r2SCAN+rVV10 gives LiCuIn2Te4 (space group I-4) a unit cell volume (16 atoms) of 498.6 Å³.
DFT (r2SCAN) gives In2SbBi (space group I-42d) a unit cell volume (Z = 4) of 589.9 Å³.
AM05 gives Au2CuSn (space group Fm-3m) a unit cell volume (Z = 4) of 279.1 Å³.
DFT (r2SCAN) gives Co5Si (space group P-3m1) a unit cell volume of 65.07 Å³ and a number of formula units Z of 1.
DFT (r2SCAN) predicts that BeZnSTe (space group R3m) has a unit cell volume (hexagonal axes, 12 atoms) of 256.5 Å³.
DFT (r2SCAN) gives Cd6SSe3Te2 (space group P3m1) a unit cell volume (12 atoms) of 364.1 Å³.
DFT (r2SCAN) gives Li5AgTa2Te8 (space group P-42m) a unit cell volume (16 atoms) of 573.9 Å³ and a volume per atom of 35.87 Å³.
r2SCAN+rVV10 predicts that Cs2GeCl2F2 (space group Pnma) has a unit cell volume of 782.9 Å³, a number of formula units Z of 4 and a volume per atom of 27.96 Å³.
CHGNet 0.3.0+D3(BJ) (machine-learned potential) gives hexagonal InN a unit cell volume of 62.61 Å³ and a number of formula units Z of 2.
PET-MAD-S 1.6+D3(BJ) (machine-learned potential) gives Al4Se3S (space group P3m1) a unit cell volume of 192.6 Å³, a number of atoms in the cell of 8 and a volume per atom of 24.07 Å³.
DFT (r2SCAN) gives La3Cr2N6 (space group I4/mmm) a unit cell volume (22 atoms) of 296.6 Å³.
DFT (r2SCAN) predicts that Zr3FeZn2 (space group Cmmm) has a unit cell volume (Z = 4) of 429.1 Å³.
DFT (PBEsol) predicts that Ti2TaNbCu2Al10 (space group I4/mmm) has a unit cell volume of 490.4 Å³ and a number of atoms in the cell of 32.
DFT (r2SCAN) predicts that WFeCo4Al2 (space group R-3m) has a unit cell volume (hexagonal axes, Z = 3) of 288.8 Å³ and a volume per atom of 12.03 Å³.
DFT (PBEsol) predicts that Rb2N2O3S3 (space group Pm) has a unit cell volume of 217.9 Å³, a number of formula units Z of 1 and a volume per atom of 21.79 Å³.
DFT (r2SCAN) predicts that W2RhZn (space group Pmmn) has a unit cell volume of 117.3 Å³, a number of formula units Z of 2 and a volume per atom of 14.66 Å³.
DFT (PBE) gives L11 CuPt (space group R-3m) a unit cell volume (hexagonal axes) of 84.02 Å³ and a number of formula units Z of 3.
MACE-MPA-0 (machine-learned potential) predicts that IrSn (space group Pm-3m) has a unit cell volume of 35.32 Å³ and a number of atoms in the cell of 2.
SevenNet-0 (machine-learned potential) gives HfTi3N4 (space group P4/mmm) a unit cell volume of 81.78 Å³, a number of atoms in the cell of 8 and a volume per atom of 10.22 Å³.
DFT (PBEsol) predicts that Sn3Si5 (space group P3m1) has a unit cell volume of 198.3 Å³, a number of formula units Z of 1 and a volume per atom of 24.78 Å³.
PET-OMat-S (machine-learned potential) gives InGaS2 (space group C2/c) a unit cell volume of 422.7 Å³, a number of formula units Z of 4 and a volume per atom of 26.42 Å³.
DFT (r2SCAN) gives TmYO3 (space group C2) a unit cell volume of 1156 Å³ and a number of formula units Z of 16.
PW91 predicts that InAl3O6 (space group R3) has a unit cell volume (hexagonal axes, 30 atoms) of 291.4 Å³.
LAK predicts that ReAl (space group Pm-3m) has a unit cell volume of 28.52 Å³, a number of atoms in the cell of 2 and a volume per atom of 14.26 Å³.
GAM predicts that Mg2In2BrCl5 (space group I4/mmm) has a unit cell volume of 539.4 Å³, a number of formula units Z of 2 and a volume per atom of 26.97 Å³.
DFT-LDA predicts that Mn2O3 (space group Ia-3) has a unit cell volume (80 atoms) of 779.0 Å³.
DFT (r2SCAN) predicts that Ca6Pd2AuN (space group P2_1/c) has a unit cell volume of 499.6 Å³ and a number of atoms in the cell of 20.
DFT (PBEsol) gives MgZn2CdSSeTe2 (space group P1) a unit cell volume of 423.2 Å³ and a number of formula units Z of 2.
DFT (PBEsol) predicts that ZrTaCl6 (space group Fm-3m) has a unit cell volume (32 atoms) of 924.8 Å³.
DFT (r2SCAN) predicts that Ca(SCN)2 (space group C2/c) has a unit cell volume (28 atoms) of 485.0 Å³.
DFT (r2SCAN) gives La2YAlO6 (space group P4/mmm) a unit cell volume of 134.0 Å³ and a number of atoms in the cell of 10.
DFT (PBEsol) gives Cd2Zn2Se3Te (space group C2) a unit cell volume (16 atoms) of 422.6 Å³ and a volume per atom of 26.41 Å³.